Calculated properties

Ca₂O₆RhSr [P2₁/c, #14] was studied in DFT-HSE06, where its calculated minimum direct energy gap equals 1.55 eV. GeHgRb₂Te₆Zn₂ [C2/c, #15] was studied in DFT-HSE06, where its calculated minimum direct energy gap equals 0.84 eV.